Task: estimate the HSE06+D3(BJ) result for β-hafnium nitride bromide (space group R-3m, No. 166).
Answer: lowest optical phonon at the zone centre (negative if imaginary) 86.36 cm⁻¹